LAK gives Ge2TiZr (Pmma) (remark: doubtful) a volume of the unit cell of 145.6 Å³, a number of formula units Z of 2 and a volume per atom of 18.20 Å³.